DFT-r2SCAN gives ZrFe10Si2 (Immm) a plasma energy ħω_p of 3.37 eV, a √⟨v_F²⟩ of 3.19 ×10⁵ m/s, a ρ_0λ product of 15.9 ×10⁻¹⁶ Ω m², a minimum unscreened plasma frequency of 3.09 eV, a highest plasma frequency ω_p in any direction of 3.53 eV and a ρλ product along the best axis of 14.5 ×10⁻¹⁶ Ω m².
DFT-r2SCAN predicts that La2RuSn4 (Amm2) has a plasma energy ħω_p of 2.78 eV, a √⟨v_F²⟩ of 3.24 ×10⁵ m/s, a ρ_0λ product of 23.1 ×10⁻¹⁶ Ω m², a minimum unscreened plasma frequency of 1.88 eV, a highest plasma frequency ω_p in any direction of 3.57 eV and a ρλ product along the best axis of 13.8 ×10⁻¹⁶ Ω m².
DFT-r2SCAN predicts that Sr2RhAl3 (P6_3/mmc) has a plasma energy ħω_p of 3.49 eV, a √⟨v_F²⟩ of 4.49 ×10⁵ m/s, a ρ_0λ product of 18.9 ×10⁻¹⁶ Ω m², a minimum unscreened plasma frequency of 2.80 eV, a highest plasma frequency ω_p in any direction of 3.80 eV and a ρλ product along the best axis of 15.9 ×10⁻¹⁶ Ω m².
DFT-r2SCAN predicts that Sr3Zn2Ge4 (C2/m) has a plasma energy ħω_p of 2.26 eV, a √⟨v_F²⟩ of 5.10 ×10⁵ m/s, a ρ_0λ product of 54.7 ×10⁻¹⁶ Ω m², a minimum unscreened plasma frequency of 1.08 eV, a highest plasma frequency ω_p in any direction of 3.10 eV and a ρλ product along the best axis of 32.7 ×10⁻¹⁶ Ω m².
DFT-r2SCAN predicts that Cu2MnCr3S8 (Pmna) has a plasma energy ħω_p of 1.59 eV, a √⟨v_F²⟩ of 2.17 ×10⁵ m/s, a ρ_0λ product of 45.2 ×10⁻¹⁶ Ω m², a minimum unscreened plasma frequency of 1.51 eV, a highest plasma frequency ω_p in any direction of 1.73 eV and a ρλ product along the best axis of 38.0 ×10⁻¹⁶ Ω m².
DFT-r2SCAN gives La2Pd5Ga (I4mm) a plasma energy ħω_p of 2.85 eV, a √⟨v_F²⟩ of 4.94 ×10⁵ m/s, a ρ_0λ product of 31.8 ×10⁻¹⁶ Ω m², a minimum unscreened plasma frequency of 2.36 eV, a highest plasma frequency ω_p in any direction of 3.63 eV and a ρλ product along the best axis of 20.9 ×10⁻¹⁶ Ω m².
DFT-r2SCAN predicts that Zr3Ta2Ga3 (P6_3/mcm) has a plasma energy ħω_p of 2.55 eV, a √⟨v_F²⟩ of 3.45 ×10⁵ m/s, a ρ_0λ product of 29.0 ×10⁻¹⁶ Ω m², a minimum unscreened plasma frequency of 2.22 eV, a highest plasma frequency ω_p in any direction of 3.09 eV and a ρλ product along the best axis of 23.3 ×10⁻¹⁶ Ω m².
DFT-r2SCAN predicts that Ti3TcRh2 (P4/mmm) has a plasma energy ħω_p of 4.24 eV, a √⟨v_F²⟩ of 4.14 ×10⁵ m/s, a ρ_0λ product of 11.9 ×10⁻¹⁶ Ω m², a minimum unscreened plasma frequency of 3.30 eV, a highest plasma frequency ω_p in any direction of 4.63 eV and a ρλ product along the best axis of 10.0 ×10⁻¹⁶ Ω m².
DFT-r2SCAN gives Sc6PS5 (C2/m) a plasma energy ħω_p of 4.24 eV, a √⟨v_F²⟩ of 5.35 ×10⁵ m/s, a ρ_0λ product of 15.6 ×10⁻¹⁶ Ω m², a minimum unscreened plasma frequency of 3.64 eV, a highest plasma frequency ω_p in any direction of 4.62 eV and a ρλ product along the best axis of 13.5 ×10⁻¹⁶ Ω m².
DFT-r2SCAN predicts that Sr3Al (Cmcm) has a plasma energy ħω_p of 2.45 eV, a √⟨v_F²⟩ of 4.35 ×10⁵ m/s, a ρ_0λ product of 38.8 ×10⁻¹⁶ Ω m², a minimum unscreened plasma frequency of 1.53 eV, a highest plasma frequency ω_p in any direction of 3.35 eV and a ρλ product along the best axis of 23.5 ×10⁻¹⁶ Ω m².
r2SCAN+rVV10 predicts that Ag4GeTe4 (Cmcm) has a plasma energy ħω_p of 0.44 eV, a √⟨v_F²⟩ of 2.38 ×10⁵ m/s, a ρ_0λ product of 686 ×10⁻¹⁶ Ω m², a minimum unscreened plasma frequency of 0.29 eV, a highest plasma frequency ω_p in any direction of 0.64 eV and a ρλ product along the best axis of 330 ×10⁻¹⁶ Ω m².
DFT-r2SCAN predicts that La2PdSn2 (C2/m) has a plasma energy ħω_p of 1.95 eV, a √⟨v_F²⟩ of 2.62 ×10⁵ m/s, a ρ_0λ product of 37.5 ×10⁻¹⁶ Ω m², a minimum unscreened plasma frequency of 1.68 eV, a highest plasma frequency ω_p in any direction of 2.31 eV and a ρλ product along the best axis of 27.5 ×10⁻¹⁶ Ω m².
DFT-r2SCAN gives TiVP2 (P-3m1) a plasma energy ħω_p of 2.62 eV, a √⟨v_F²⟩ of 2.64 ×10⁵ m/s, a ρ_0λ product of 20.4 ×10⁻¹⁶ Ω m², a minimum unscreened plasma frequency of 2.14 eV, a highest plasma frequency ω_p in any direction of 2.83 eV and a ρλ product along the best axis of 17.3 ×10⁻¹⁶ Ω m².
DFT-r2SCAN predicts that Ti3Cu4Si6 (I4/mmm) has a plasma energy ħω_p of 3.07 eV, a √⟨v_F²⟩ of 4.24 ×10⁵ m/s, a ρ_0λ product of 23.9 ×10⁻¹⁶ Ω m², a minimum unscreened plasma frequency of 2.04 eV, a highest plasma frequency ω_p in any direction of 3.47 eV and a ρλ product along the best axis of 19.3 ×10⁻¹⁶ Ω m².
DFT-r2SCAN gives Y3Zr4 (P6_3/m) a plasma energy ħω_p of 2.01 eV, a √⟨v_F²⟩ of 1.65 ×10⁵ m/s, a ρ_0λ product of 22.5 ×10⁻¹⁶ Ω m², a minimum unscreened plasma frequency of 1.95 eV, a highest plasma frequency ω_p in any direction of 2.04 eV and a ρλ product along the best axis of 22.1 ×10⁻¹⁶ Ω m².
DFT-r2SCAN gives CuAg2Au (P4/nmm) a plasma energy ħω_p of 7.69 eV, a √⟨v_F²⟩ of 11.7 ×10⁵ m/s, a ρ_0λ product of 10.1 ×10⁻¹⁶ Ω m², a minimum unscreened plasma frequency of 7.02 eV, a highest plasma frequency ω_p in any direction of 8.01 eV and a ρλ product along the best axis of 9.49 ×10⁻¹⁶ Ω m².